formula, method, remark, result
P-3m1 Ag2F(10-10) on C2/c Ta2O5(100), r2SCAN+rVV10, this method failed a lab check: work of separation, interfacial work of separation 1.28 J/m2
Pbcn Rh2S3(001) on R-3m B6P(10-11), r2SCAN+rVV10, -, interfacial work of separation 3.36 J/m2; shortest distance across the interface 1.84 Å; potential step due to the interface dipole 0.20 eV
SiS2(100)/CdTe(111)B junction, r2SCAN+rVV10, -, interfacial work of separation 0.179 J/m2; shortest distance across the interface 2.76 Å; potential step due to the interface dipole -0.760 eV
Nb(110)/ZnSnO3(11-20) junction, r2SCAN+rVV10, this method failed a lab check: work of separation, interfacial work of separation 4.20 J/m2
Au(111) coating on fluorite-structured CoSi2(110), r2SCAN+rVV10, -, interfacial work of separation 2.65 J/m2; work of adhesion (capped at twice the metal surface energy) 2.45 J/m2; contact angle (CA) 0 °; equilibrium interfacial distance d0 2.12 Å
TiTe2(0001)/CaMg2Bi2(0001) junction, r2SCAN+rVV10, this method failed a lab check: work of separation, interfacial work of separation 0.506 J/m2
"Pnma Cr3C2(001) on Fm-3m Cu(110), fit 2", r2SCAN+rVV10, -, interfacial work of separation 3.67 J/m2; shortest distance across the interface 2.14 Å; junction contact potential 0.241 eV
DyH2(111)/ThIr5(0001) junction, r2SCAN+rVV10, -, interfacial work of separation 3.73 J/m2; shortest distance across the interface 1.69 Å; junction contact potential -2.33 eV
P63/mmc MnSb(10-11) on P-3m1 CaZn2P2(0001), r2SCAN+rVV10, this method failed a lab check: work of separation, interfacial work of separation 1.27 J/m2
VNi3(112)/KN3(101) junction, r2SCAN+rVV10, this method failed a lab check: work of separation, interfacial work of separation 1.05 J/m2
Pm-3m ZrRu(111) on I4/mmm WSi2(110), r2SCAN+rVV10, -, interfacial work of separation 4.90 J/m2; shortest distance across the interface 2.37 Å; junction contact potential -0.253 eV
R-3c LaCuO3(10-14) on P-6m2 WC(11-20), r2SCAN+rVV10, -, interfacial work of separation 4.35 J/m2; shortest distance across the interface 1.39 Å; junction contact potential 1.10 eV